When tetragonal SrAu2Se2 (strontium gold selenide) (No. 141) is calculated with r2SCAN meta-GGA (remark: with most of the surface rearranged), the relative area of the {001} form in the equilibrium morphology is 10.3 %.